compound, symmetry, functional, remark, result, observed
platinum monogermanide, C222₁, r2SCAN meta-GGA, -, mass per unit volume 13.00 g/cm^3; atomization energy per atom 5.22 eV per atom; electronic density of states at the Fermi level N(E_F) 0.361 per eV per atom, -
ZnSc₂CSn, P4/mmm, GGA-PBEsol, -, mass per unit volume 5.671 g/cm^3; average nearest-neighbour interatomic distance 2.327 angstrom; unit-cell parameter a 4.552 angstrom; c-axis lattice parameter 4.041 angstrom; avg. NN distance at the Zn site (2 neighbors) 2.020 angstrom, -
Sc₄NiAg₃, P4/mmm, r2SCAN meta-GGA, -, mass per unit volume 6.21 g/cm^3; E_hull (compound itself excluded from the hull) 11 meV/atom; atomization energy per atom 3.98 eV per atom; electronic density of states at the Fermi level N(E_F) 0.72 per eV per atom, -
RuPo₂, Pa3̄, r2SCAN meta-GGA, -, mass per unit volume 11.51 g/cm^3; atomization energy per atom 3.59 eV per atom, -
Ba₂Co₄O₇Cl, P1̄, r²SCAN+U, -, mass per unit volume 5.04 g/cm^3, -
CoAlF₅, C2/m, r²SCAN+U, -, mass per unit volume 3.69 g/cm^3, -
Na₂SnCl₄F₂, C2/m, r2SCAN meta-GGA, -, mass per unit volume 2.987 g/cm^3; average nearest-neighbour interatomic distance 2.257 angstrom; unit-cell parameter a 5.832 angstrom; lattice constant b 11.91 angstrom; c-axis lattice parameter 5.641 angstrom; lattice angle β of the conventional cell 102.3 degrees, -
Sr₃CrO₅, P4/ncc, r²SCAN+U, -, mass per unit volume 4.75 g/cm^3; E_hull (compound itself excluded from the hull) 16 meV/atom, -
AlZrMoS₅, R3̄m, r²SCAN+rVV10, -, mass per unit volume 3.95 g/cm^3; E_hull (compound itself excluded from the hull) 23 meV/atom; atomization energy per atom 5.23 eV per atom; electronic density of states at the Fermi level N(E_F) 0.24 per eV per atom, -
Ta₃₇W₅₈Y₅ metallic glass, -, r2SCAN meta-GGA, a learned potential made the glass; some cells are partly ordered, dens. 16.5 g/cm^3, -
Sc4Nb2Al3C3, C2/c, r2SCAN meta-GGA, -, mass per unit volume 4.08 g/cm^3, -
Cs₃Bi₂NbV₂O₁₂, Cc, r2SCAN meta-GGA, -, mass per unit volume 5.38 g/cm^3; E_hull (compound itself excluded from the hull) 29 meV/atom; atomization energy per atom 5.10 eV per atom, -
Y₂Tc₃Os, P6₃/mmc, r2SCAN meta-GGA, -, mass per unit volume 10.09 g/cm^3; E_hull (compound itself excluded from the hull) -22 meV/atom; atomization energy per atom 6.09 eV per atom; electronic density of states at the Fermi level N(E_F) 1.04 per eV per atom, -
a-As₆Ge₁₆S₆₈Sb₁₀, -, r²SCAN+rVV10, a learned potential made the glass, dens. 2.98 g/cm^3, -
a-Al₀.₆₇Si₀.₂₇Zr₀.₀₆O₁.₆₆₅, -, r²SCAN+rVV10, a learned potential made the glass, dens. 3.08 g/cm^3, -
BaMg₂Sb₂, P3̄m1, r²SCAN+rVV10, -, mass per unit volume 4.44 g/cm^3; E_hull (compound itself excluded from the hull) -112 meV/atom; atomization energy per atom 3.25 eV per atom, "density 4.47 g/cm³ (Al2CaSi2 type, X-ray density)"